Simulation summary

Calculations on LuIr₂BeB in P4/mmm with r2SCAN meta-GGA yield a magnetic moment of 0.0 μB per atom. With r2SCAN meta-GGA, we obtain for BiCuF₆ in P1̄ a magnetic moment of 0.0 μB per atom. With HSE06 hybrid DFT, we obtain for rubidium tetrafluoroaluminate in P4/mmm a magnetic moment of 0.0 μB per atom. Calculations on Lu₁₀Mn₁₃C₁₈ in I4̄3m with r2SCAN meta-GGA (remark: the magnetic order is undecided) yield a magnetic moment of 0.1 μB per atom.